Computed values

Compound & Space group & Case & Functional & Remark & Result \\
\hline
hexagonal InFeO3 & P63/mmc & at 3 GPa & rSCAN & not the ground state & largest atomic spin magnetic moment 4.067 μB \\
(110)-oriented Mg$_{16}$S$_{15}$Te surface & I$\bar{4}$3m, no. 217 & - & DFT-r2SCAN & perhaps lowered by a distortion & γ$_{surf}$ 0.91 J/m2 \\
BaGe$_2$IrRu & I$\bar{4}$m2, no. 119 & - & DFT-r2SCAN & - & zz component of the Ba electric-field-gradient tensor in its principal axis system -15.6 ×10²¹ V/m²; asymmetry parameter of the electric field gradient at Ba 0.00; abs(C$_Q$) for Ba 89.2 MHz; Ba NQR frequency ν$_{NQR}$ (highest line) 44.6 MHz; asymmetry parameter of the electric field gradient at Ru 0.00 \\
Si & - & C–Te complex (C$_{\mathrm{i}}$–Te$_{\mathrm{Si}}$) & DFT-HSE06 & the host may rearrange around Te_Si–C_i(+1); the host may rearrange around Te_Si–C_i(0) & ε(0/+) − E$_v$ 0.60 eV; donor ionization energy (0/+) 0.55 eV \\
MnNb$_2$Ta$_2$ & I4/mmm, no. 139 & - & DFT-r2SCAN & - & average Bader charge of Ta 0.31 e; average Bader charge of Nb 0.04 e; average Bader charge of Mn -0.70 e \\
Hg$_2$IrNa$_3$O$_6$ & C2/m, no. 12 & - & DFT-r2SCAN & - & largest local spin moment inside an integration sphere 0.84 μB \\
As$_5$HfY$_4$ & I4/m, no. 87 & - & DFT-r2SCAN & - & ω$_p$ 3.42 eV; v$_F$,rms 7.44 ×10⁵ m/s; ρ·λ 31.7 ×10⁻¹⁶ Ω m²; minimum unscreened plasma frequency 3.35 eV; maximum plasma energy ħω_p 3.54 eV; figure of merit ρλ along the optimal transport axis 29.4 ×10⁻¹⁶ Ω m² \\
STeV & R$\bar{3}$m, no. 166 & - & rVV10 & - & E$_f$ -0.62 eV/atom \\
AlGaMnSe$_4$ & I$\bar{4}$, no. 82 & - & r²SCAN+rVV10 & - & highest phonon frequency ω$_{max}$ 383 cm^-1; highest longitudinal-optic mode frequency at the Brillouin zone centre 383 cm^-1; average phonon wavenumber 178 cm^-1; Debye temperature from the mean phonon frequency 342 K; largest phonon band gap 87 cm^-1; zero-point vibrational energy 33.1 meV atom⁻¹ \\
Hf2Pd9Sb & P4/mmm & - & DFT-r2SCAN & - & unscreened intraband plasma energy 2.55 eV; lowest principal unscreened plasma frequency 1.64 eV; fraction of incident sunlight absorbed by an opaque specimen 44 %; light transmittance τ$_v$ of a 10 nm layer 12 %; hyperbolic window width 0.00 eV; average interband contribution to Im(ε) in the 800–2500 nm range 27 \\
Rb2CaYbSb2 & P-4m2 & - & DFT-HSE06 & - & theoretical minimum direct band gap 1.97 eV; theoretical fundamental gap including spin–orbit effects 1.37 eV; theoretical spin-orbit-corrected direct band-gap energy 1.39 eV \\
TaW2MnB4 & Pmm2 & - & DFT-r2SCAN & - & B–B nearest-neighbor distance 1.84 Å; Mn–B nearest-neighbor distance 2.25 Å; W–B nearest-neighbor distance 2.29 Å; Ta–B nearest-neighbor distance 2.34 Å \\
Ca3LaSi8 & P-3m1 & - & DFT-r2SCAN & - & net magnetization 0.00 μB per atom \\
N$_2$OSi$_2$ & Cmc2$_1$, no. 36 & O–F complex (O$_{\mathrm{N}}$–F$_{\mathrm{O}}$) & DFT-HSE06 & - & ε(0/2+) − E$_v$ 2.59 eV; E$_c$ − ε(0/2+) 4.02 eV; ε(2−/0) − E$_v$ 5.35 eV; E$_c$ − ε(2−/0) 1.26 eV \\
(110)-oriented Ga$_2$SiTe surface & I$\bar{4}$2d, no. 122 & top layer Ga, then SiTe, from the bulk band edges & r²SCAN+rVV10 & - & VBM depth below vacuum 4.92 eV \\
C$_{22}$H$_{42}$N$_4$NiO$_6$ & P$\bar{1}$, no. 2 & - & r²SCAN+rVV10 & - & net magnetization 0.03 μB per atom \\
Al$_{16}$Rh$_7$Ti$_6$ & Fm$\bar{3}$m, no. 225 & - & DFT-r2SCAN & - & Rh–Al nearest-neighbor distance 2.46 Å; Ti–Al nearest-neighbor distance 2.72 Å \\
Mg2[B2O4(OH)](OH) & P21/c & - & r²SCAN shifted to the HSE06 gap & - & absorption threshold for vertical transitions at α = 1 μm⁻¹ 7.65 eV; theoretical absorption onset relative to the band gap 0.16 eV; absorption threshold for vertical transitions at α = 10 μm⁻¹ 8.78 eV; direct contribution to the absorption coefficient at 589 nm 0.00 per μm; ideal solar cell efficiency η (thickness L = 0.5 μm, direct absorption) 0.0 % \\
Al$_5$Au$_7$Y & Imm2, no. 44 & - & DFT-r2SCAN & - & electronic DOS at the Fermi energy 0.23 per eV per atom \\
MgCdZn2Se4 & I-42m & at 300 K & r²SCAN+rVV10 & - & cutoff frequency for 50% of the phonon heat transport in 100 nm grains 47 cm^-1; cutoff frequency for 90% of the phonon heat transport in 100 nm grains 122 cm^-1 \\
Co$_4$Ru$_3$ & I4/mmm, no. 139 & - & DFT-r2SCAN & the magnetic order is undecided & net magnetization 0.00 μB per atom \\
C16Co3CrNO14 & P21/m & at 4 GPa & DFT-HSE06 & - & theoretical band gap 2.88 eV \\
Au2NbGa & P4/mmm & - & DFT-r2SCAN & - & interband imaginary permittivity ε″ at 3 eV 13; interband imaginary permittivity ε″ at 5 eV 9.1 \\
Al$_3$Co & Cmcm, no. 63 & neutral interstitial B (B$_{\mathrm{i}}$), 24-atom cell, Al-rich growth conditions & rSCAN & doubtful: it includes the strain energy of another functional's geometry & defect formation enthalpy ΔH$_f$ 2.23 eV \\